Simulation summary

Slack's formula on r2SCAN's elastic constants predicts that tetragonal Ga2GeN4Zn (P-42m, tetragonal) has a κ_L (Slack, 300 K) of 23.0 W/(m K).
Experiment gives GaN (P63mc) a thermal conductivity of 2.3 W/(cm K), or 230 W/(m K) (wurtzite, 298 K). Slack's formula on r2SCAN's elastic constants gives hexagonal GaN a κ_L (Slack, 300 K) of 43.2 W/(m K).